Simulation summary

We ran DFT (r2SCAN) on DyFe2Al in P-3m1 (remark: 4f moments left out) and found that its net moment m per formula unit is 4.30 Bohr magnetons.